Simulation summary

| Compound | Symmetry | Case | Method | Remark | Result |
|---|---|---|---|---|---|
| hexagonal Ir<sub>3</sub>YB<sub>2</sub> | P6/mmm, No. 191 | - | DFT-r2SCAN | - | Tc with μ* = 0.10 7.2 K; Tc with μ* = 0.16 4.9 K |
| tetragonal CrV<sub>2</sub>B<sub>2</sub> | P4/mbm, No. 127 | - | DFT-r2SCAN | - | modulus of elasticity in shear 231 GPa; Young modulus 536 GPa; Poisson's ratio ν 0.16; D<sub>calc</sub> 6.17 g/cm³; bulk modulus of elasticity 264 GPa; universal anisotropy 0.05 |
| hexagonal AlPtLa | P-62m, No. 189 | - | DFT-r2SCAN | - | modulus of elasticity in shear 34.4 GPa; Young modulus 92.2 GPa; Poisson's ratio ν 0.34; D<sub>calc</sub> 9.15 g/cm³; bulk modulus of elasticity 91.9 GPa; universal anisotropy 0.73 |
| m-ZrO<sub>2</sub> | - | germanium-for-zirconium substitution adjacent to the zirconium vacancy | DFT-HSE06 | the host may rearrange around Ge_Zr–v_Zr(-2); Ge_Zr–v_Zr(-4) may not be converged | (2-/4-) transition level above the valence band 2.20 eV; (2-/4-) transition level below the conduction band 3.01 eV |
| tetragonal Al<sub>4</sub>CuW | I4/mmm, No. 139 | - | DFT-PBEsol | - | bulk modulus K 116 GPa |
| monoclinic SnMn<sub>2</sub>Na<sub>2</sub>S<sub>6</sub> | C2/m, No. 12 | - | DFT-r2SCAN | - | effective electron mass in the b direction 1.4 m_e; electron eff. mass (2° off the (100) normal) 6.2 m_e; electron effective mass at 2° from the c axis 17 m_e |
| tetragonal Ga<sub>2</sub>Ag<sub>2</sub>Ba | I4/mmm, No. 139 | - | DFT-r2SCAN | - | ρλ along the worst axis 20.8 ×10⁻¹⁶ Ω m² |
| Ga<sub>3</sub>Fe<sub>2</sub>Y<sub>3</sub>O<sub>12</sub> garnet | - | neutral oxygen vacancy | DFT-r2SCAN | - | change in net magnetic moment per vacancy 0.00 μB |